r²SCAN+rVV10 shifted to the HSE06 gap gives tetragonal SrPdBr4 in I-4m2, tetragonal a theoretical excess of the optical onset over the energy gap of 0.62 eV, a photon energy at which the direct absorption coefficient reaches 10 μm⁻¹ of 3.64 eV, a coefficient of direct absorption for 589 nm light of 0.00 per μm and an ideal solar cell efficiency for a 0.5 μm thick absorber with direct absorption only of 5.8 %.
r²SCAN+U shifted to the HSE06 gap gives MnFe(PO4)2 in P21/m a theoretical excess of the optical onset over the energy gap of 0.00 eV, a photon energy at which the direct absorption coefficient reaches 10 μm⁻¹ of 3.74 eV, a coefficient of direct absorption for 589 nm light of 0.00 per μm and an ideal solar cell efficiency for a 0.5 μm thick absorber with direct absorption only of 8.2 %.
r²SCAN+rVV10 shifted to the HSE06 gap gives monoclinic CuCd2Cl6 in C2/m, monoclinic a theoretical excess of the optical onset over the energy gap of 0.15 eV, a photon energy at which the direct absorption coefficient reaches 10 μm⁻¹ of 3.57 eV, a coefficient of direct absorption for 589 nm light of 0.00 per μm and an ideal solar cell efficiency for a 0.5 μm thick absorber with direct absorption only of 10.9 %.
r²SCAN shifted to the HSE06 gap gives monoclinic Sr4Bi2O9 in P2_1/c, monoclinic a theoretical excess of the optical onset over the energy gap of 0.22 eV, a photon energy at which the direct absorption coefficient reaches 10 μm⁻¹ of 3.03 eV, a coefficient of direct absorption for 589 nm light of 0.00 per μm and an ideal solar cell efficiency for a 0.5 μm thick absorber with direct absorption only of 10.7 %.